Simulation summary

Within r²SCAN, orthorhombic Ca3Ni2Zn3 [Pnma, No. 62] is found to have an electronic density of states at the Fermi level N(E_F) of 0.47 per eV per atom.
MnPd3Au12 [P4/mmm] was studied in r²SCAN, where its electronic density of states at the Fermi level N(E_F) equals 0.35 per eV per atom.
orthorhombic Ti3ZnC [Cmcm, No. 63] was studied in r²SCAN, where its electronic density of states at the Fermi level N(E_F) equals 0.59 per eV per atom.
Within r²SCAN, tetragonal YPt6Ga [P4/mmm, No. 123] is found to have an electronic density of states at the Fermi level N(E_F) of 0.69 per eV per atom.